tetragonal Al₂MnTe₄ [I4̄2m]
functional: r2SCAN+rVV10
volume: 31 Å³/atom

YSnRuO6 [Pna21]
functional: r²SCAN
bulk modulus: 181 GPa

hexagonal Bi₃BrLa₅ [P6₃/mcm]
functional: r2SCAN+rVV10
shear modulus: 34.5 GPa
Young's modulus: 86.4 GPa
Poisson ratio: 0.25
density: 8.25 g/cm³
hydrostatic bulk modulus: 57.7 GPa
universal anisotropy index: 0.05

triclinic Ag₂BaBr₈Np [P1̄]
functional: r2SCAN+U
field gradient Vzz (Ag): -8.59 ×10²¹ V/m²
field gradient's asymmetry (Ag): 0.66
field gradient Vzz (Ba): 8.61 ×10²¹ V/m²
field gradient's asymmetry (Ba): 0.51
quadrupole coupling size (Ba): 49.1 MHz
highest NQR line (Ba): 25.6 MHz

Y5Bi4Se [I4/m], (110) surface, 13.7 Å film
functional: HSE
work function: 3.6 eV

tetragonal CoIrSc₄ [P4/mmm]
functional: optPBE-vdW
spin polarisation near the Fermi level: 9.35 %
largest spin moment on one atom: 0.760 μB

orthorhombic PdSi₂Ta₂ [Immm], on the lattice of Zr2PdSi2
functional: GGA-PBEsol
lowest optical phonon at the zone centre (negative if imaginary): 42.46 cm⁻¹

monoclinic AgCuF₆Na₂ [P2₁/c]
functional: r²SCAN
hole mass (along b): 1.2 m_e
hole mass (along a): 2.1 m_e
hole mass (normal to the ab plane): 50 m_e